| Crystal | Symmetry | Theory | Spin Hall conductivity in HSE06 [ħ/e S/cm] | Spin Hall conductivity in HSE06 with the spin along its own flow [ħ/e S/cm] |
|---|---|---|---|---|
| Ir$_6$Mo$_2$ScLi$_3$ | Immm | HSE06, intrinsic part, bands filled at 300 K | 273 | 197 |